r²SCAN predicts that the (010) facet of N₉ScTi₉ (P1̄) (outermost layer Ti, subsurface TiN and, on the other side, outermost layer TiN, subsurface TiN, TiN, TiN and ScN) has a mean surface energy γ of 2.86 J/m^2 and an azimuthally averaged mean surface stress (tensile > 0) of 0.3 N/m.
r²SCAN predicts that the (201̄) facet of Au₄In (C2/m) (outermost layer In, subsurface Au and, on the other side, outermost layer Au, subsurface Au and Au) has a mean surface energy γ of 0.93 J/m^2 and an azimuthally averaged mean surface stress (tensile > 0) of 1.3 N/m.
r²SCAN gives the (101) facet of AuHfZr (I4mm) (outermost layer Hf, subsurface Zr and, on the other side, outermost layer Au, subsurface Zr) a mean surface energy γ of 2.04 J/m^2 and an azimuthally averaged mean surface stress (tensile > 0) of 2.2 N/m.
r²SCAN predicts that the (001) facet of ditungsten boride (I4/mcm) (outermost layer 2 W, subsurface B and, on the other side, outermost layer B, subsurface 2 W) has a mean surface energy γ of 3.22 J/m^2 and an azimuthally averaged mean surface stress (tensile > 0) of 2.6 N/m.
r²SCAN+U predicts that the (101̄0) facet of CoLaO₆Se (P312) (outermost layer Co, subsurface 2 O and, on the other side, outermost layer LaO₂, subsurface Se) has a mean surface energy γ of 1.43 J/m^2, an offset of occupied surface levels above the VB edge of 0.13 eV, an offset of the empty surface band minimum below the bulk CBM of 0.90 eV and an azimuthally averaged mean surface stress (tensile > 0) of 0.0 N/m.
r²SCAN gives the (001) surface of AgPtTeO6 (C2/c) (ending in 3 O over PtTe and, on the other side, ending in Ag over 3 O) a mean surface energy γ of 0.61 J/m^2 and an azimuthally averaged mean surface stress (tensile > 0) of -0.8 N/m.
r²SCAN predicts that the (100) surface of Pd2ZrGa (Fm-3m) (ending in 2 Pd over ZrGa and, on the other side, ending in ZrGa over 2 Pd) has a mean surface energy γ of 1.76 J/m^2 and an azimuthally averaged mean surface stress (tensile > 0) of 2.8 N/m.
r²SCAN predicts that the (101) surface of YTiGe (I4/mmm) (ending in Ge over Ti and, on the other side, ending in Y over Ti) has a mean surface energy γ of 1.78 J/m^2 and an azimuthally averaged mean surface stress (tensile > 0) of 1.3 N/m.
r²SCAN predicts that the (0001) facet of 3R-calcium digermanide (outermost layer Ca, subsurface Ge and, on the other side, outermost layer Ge, subsurface Ge) has a mean surface energy γ of 1.40 J/m^2 and an azimuthally averaged mean surface stress (tensile > 0) of -0.1 N/m.
r²SCAN gives the (101) facet of B₂Co₂Mg (I4/mmm) (outermost layer Co, subsurface B and, on the other side, outermost layer Mg, subsurface Co) a mean surface energy γ of 2.82 J/m^2 and an azimuthally averaged mean surface stress (tensile > 0) of 2.6 N/m.
r²SCAN gives the (012) facet of B₄Fe₃Mn (Pm) (outermost layer 2 B, subsurface 2 Fe and, on the other side, outermost layer 2 B, subsurface MnFe) a mean surface energy γ of 2.13 J/m^2 and an azimuthally averaged mean surface stress (tensile > 0) of 5.1 N/m.
r²SCAN predicts that the (101̄1) facet of AlGaSr (P6̄m2) (outermost layer Ga, subsurface Sr and, on the other side, outermost layer Al, subsurface Sr) has a mean surface energy γ of 0.84 J/m^2 and an azimuthally averaged mean surface stress (tensile > 0) of 0.1 N/m.
r²SCAN gives the (011) facet of In₆Mg₅Sn (Immm) (outermost layer Sn, subsurface In and, on the other side, outermost layer In, subsurface Mg and In) a mean surface energy γ of 0.58 J/m^2 and an azimuthally averaged mean surface stress (tensile > 0) of 1.2 N/m.
r²SCAN gives the (101) facet of Ag₃Mg₄ (I4/mmm) (outermost layer Ag, subsurface Ag and Mg and, on the other side, outermost layer Ag, subsurface Mg) a mean surface energy γ of 1.07 J/m^2 and an azimuthally averaged mean surface stress (tensile > 0) of 1.0 N/m.
r²SCAN predicts that the (001) facet of Gd₃O₂₄Y₁₃ (C2) (outermost layer YO₃, subsurface 2 Y and, on the other side, outermost layer O, subsurface YO) has a mean surface energy γ of 1.34 J/m^2, an offset of occupied surface levels above the VB edge of 0.31 eV, an offset of the empty surface band minimum below the bulk CBM of 0.67 eV and an azimuthally averaged mean surface stress (tensile > 0) of 0.2 N/m.
r²SCAN+rVV10 gives the (213̄4) facet of ordered Ba₀.₅Sr₀.₅Te₀.₅Se₀.₅ (R3m) (outermost layer BaSrTeSe, subsurface BaSrTeSe) a mean surface energy γ of 0.62 J/m^2 and an azimuthally averaged mean surface stress (tensile > 0) of 0.4 N/m.
r²SCAN gives the (110) facet of IrSc₃Zn₂ (Cmmm) (outermost layer Sc, subsurface Zn, Sc and Ir and, on the other side, outermost layer Zn, subsurface Sc and Ir) a mean surface energy γ of 1.64 J/m^2 and an azimuthally averaged mean surface stress (tensile > 0) of 0.4 N/m.
r²SCAN predicts that the (001) facet of Ge₂Hf₃ (P4/mbm) (outermost layer 2 Hf, subsurface HfGe₂ and, on the other side, outermost layer HfGe₂, subsurface 2 Hf) has a mean surface energy γ of 2.41 J/m^2 and an azimuthally averaged mean surface stress (tensile > 0) of 2.6 N/m.
r²SCAN gives the (101̄1) facet of hexagonal diamond silicon (outermost layer Si, subsurface Si) a mean surface energy γ of 1.59 J/m^2 and an azimuthally averaged mean surface stress (tensile > 0) of 0.8 N/m. When Si (Fd-3m) is measured, the surface energy is 1.23 J/m² ({111} implied).
r²SCAN gives the (101) surface of AgFeS2 (I-42d) (ending in S over Fe and, on the other side, ending in Ag over S) a mean surface energy γ of 0.56 J/m^2 and an azimuthally averaged mean surface stress (tensile > 0) of -0.1 N/m.
r²SCAN gives the (10-11) surface of HfZr3N4 (R-3m) (ending in half a plane of N over Zr, N and Hf and, on the other side, ending in half a plane of N over Zr, N, Zr, N and Hf) a mean surface energy γ of 2.61 J/m^2 and an azimuthally averaged mean surface stress (tensile > 0) of -0.7 N/m.
r²SCAN predicts that the (100) facet of ordered Hf₀.₅Ti₀.₅CuSn₂ (P4mm) (outermost layer TiCuSn₂, subsurface HfCuSn₂ and, on the other side, outermost layer HfCuSn₂, subsurface TiCuSn₂) has a mean surface energy γ of 1.21 J/m^2 and an azimuthally averaged mean surface stress (tensile > 0) of 2.2 N/m.
r²SCAN predicts that the (100) facet of eta-carbide-type Ir₂OTi₄ (outermost layer Ti, subsurface 2 Ir and, on the other side, outermost layer 4 Ti, subsurface Ti) has a mean surface energy γ of 2.36 J/m^2 and an azimuthally averaged mean surface stress (tensile > 0) of 1.6 N/m.
r²SCAN predicts that the (110) facet of magnesium phosphide (Ia3̄) (outermost layer Mg₂P, subsurface Mg₂P₂ and, on the other side, outermost layer Mg₃P, subsurface 2 P) has a mean surface energy γ of 0.85 J/m^2, an offset of occupied surface levels above the VB edge of 0.23 eV and an azimuthally averaged mean surface stress (tensile > 0) of 0.0 N/m.